strained cells' levels (r2SCAN, without spin-orbit coupling) run on orthorhombic SiAs2 finished: electrons' deformation potential = 3.3 eV
DFT (r2SCAN) run on triclinic SrY2Si3O10 (space group P-1, No. 2) finished: electron Frohlich coupling = 2.49, electron polaron binding = 161 meV, electron polaron mass = 0.83 m_e, hole Frohlich coupling = 10.3, mean longitudinal polar phonon = 62 meV
DFT (r2SCAN) run on triclinic LiSmW2O8 (space group P-1, No. 2) finished: nearest neighbours (W–O) = 1.75 Å, nearest neighbours (Li–O) = 1.92 Å, nearest neighbours (Sm–O) = 2.38 Å
DFT (r2SCAN) run on monoclinic Mo7B2 (space group P21/m, No. 11) finished: density = 9.56 g/cm³, energy above competing phases = 84 meV/atom, cohesive energy = 5.90 eV/atom, states at Fermi level = 0.47 per eV per atom
r2SCAN+rVV10 run on Mo2N (001) [I41/amd]/BaZrO3 (100) [Pm-3m] finished: shortest distance across = 2.14 Å, interface dipole = 0.950 eV
HSE06+SOC run on Ag2HgI4 (space group I-4), holes finished: Seebeck coefficient at 600 K (doping 1e+18 per cm³) = 613 μV/K, Seebeck coefficient at 600 K (doping 1e+19 per cm³) = 416 μV/K, Seebeck coefficient at 600 K (doping 1e+20 per cm³) = 228 μV/K, Seebeck coefficient at 600 K (doping 1e+21 per cm³) = 81 μV/K
r2SCAN+rVV10 run on monoclinic Rb6IBr5 (space group C2/m, No. 12) finished: nearest neighbours (Rb–Br) = 3.36 Å, nearest neighbours (Rb–I) = 3.57 Å
r2SCAN+rVV10 shifted to the HSE06 gap run on monoclinic C12H12FeN10O2 (space group P21/c, No. 14) finished: onset of direct absorption at 1 per μm = 2.95 eV, theoretical onset above band gap = 0.01 eV, onset of direct absorption at 10 per μm = 3.05 eV, direct absorption at 589 nm = 0.00 per μm, efficiency of an ideal solar cell 0.5 μm thick by direct absorption = 4.8 %
hybrid DFT (HSE06) run on (100)-oriented tetragonal Rb2NiCl5 surface (space group I4mm, No. 107), 7.0 Å film finished: theoretical band gap = 1.95 eV
r2SCAN+rVV10 run on rhombohedral ZnTiF6·6H2O (space group R-3, No. 148) finished: elastic constant (C15) = -1.2 GPa
r2SCAN+rVV10 run on trigonal Hf3Te4S2 (space group P3m1, No. 156) finished: band centre from the Fermi level (filled shells, S 3p) = -4.33 eV
r2SCAN with HSE06 band edges run on orthorhombic CdZn3O4 (space group Pmn21, No. 31), Ni_Zn, site 2a at 0 0.82 0.5, in the growth that favours it most (remark: further charges may be stable) finished: formation energy with Fermi level at valence band top (charge +1) = -0.76 eV, formation energy with Fermi level at valence band top (charge 0) = 0.66 eV
DFT (r2SCAN) run on tetragonal BaAg3Si (space group I4mm, No. 107) finished: reflectance (450 nm) = 59 %, reflectance (550 nm) = 54 %, reflectance (633 nm) = 56 %, reflectance (650 nm) = 55 %
DFT (r2SCAN) run on rhombohedral CdSnCl6 (space group R-3, No. 148) (remark: doubtful) finished: hole mass (harmonic mean over directions) = 2.110 m_e
DFT (r2SCAN) run on hexagonal Ca3C3Te (space group P-6m2, No. 187) finished: theoretical band gap = 1.02 eV
hybrid DFT (HSE06) run on Rb3BaMn2F9 (space group P-3m1) finished: theoretical band gap = 4.72 eV